Calculated properties

[PBEsol+DMFT] hafnium titanium nitride HfTi₂N (#65): electronic heat capacity coefficient γ = 3.880 mJ/(mol K²)
[PBEsol+DMFT] MgHfPd₂ intermetallic (#225), (111)-plane biaxial strain: +3%: electronic heat capacity coefficient γ = 5.620 mJ/(mol K²)
[PBEsol+DMFT] W2IrNi (Pmm2): electronic heat capacity coefficient γ = 6.540 mJ/(mol K²)
[PBEsol+DMFT] Co₇Al intermetallic (#225), (001)-plane biaxial strain: +0.8%: electronic heat capacity coefficient γ = 83.68 mJ/(mol K²)